Simulation summary

| Formula | Space group | Functional | Result |
|---|---|---|---|
| YScO₃ | R3c, No. 161 | r2SCAN | volume of the conventional unit cell (hexagonal axes) 385.0 Å³; number of atoms in the cell 30 |
| La2Ir2O7 | Fd-3m | PBEsol | unit-cell volume (Z = 8) 1133 Å³ |
| Zr2CuH2 | I4/mmm | r2SCAN | conventional cell volume 124.9 Å³; number of atoms in the cell 10 |
| Ta₂Si₃C₅ | R3m, No. 160 | PET-OMat-S (machine-learned potential) | volume of the unit cell (hexagonal axes) 359.5 Å³; number of formula units Z 3; volume per atom 11.98 Å³ |
| Ra₂BiTaO₆ | Cm, No. 8 | HSE06 | unit cell volume (40 atoms) 661.6 Å³ |
| Y₄BiTe₂S | Imma, No. 74 | PBEsol | cell volume V (32 atoms) 860.3 Å³; volume per atom 26.88 Å³ |
| V3In2Sn5 | Cmce | r2SCAN | cell volume V 1825 Å³; number of atoms in the cell 80; volume per atom 22.81 Å³ |
| Ba₂SrWO₆ | C2/m, No. 12 | HSE06 | volume of the conventional unit cell (Z = 2) 316.5 Å³; volume per atom 15.82 Å³ |
| Hf₄NbC₃N₂ | Imm2, No. 44 | r2SCAN | unit-cell volume (Z = 2) 237.1 Å³ |
| Lu₂W₃O₁₂ | Pba2, No. 32 | r²SCANh | conventional cell volume (Z = 4) 1097 Å³ |
| NaLiS | Pnma, No. 62 | r2SCAN | volume of the conventional unit cell 204.1 Å³; number of atoms in the cell 12 |
| Ca₂HfO₄ | I4/mmm, No. 139 | HSE06 | unit cell volume 198.5 Å³; number of formula units Z 2 |